{"compound": "CrNi6Al", "space_group": "P4/mmm, No. 123", "method": "MS0", "magnetic moment [μB/formula unit]": 4.14}
{"compound": "Fe5Al4", "space_group": "I4/mmm, No. 139", "method": "DFT-r2SCAN", "total magnetization per formula unit [μB]": 12.44}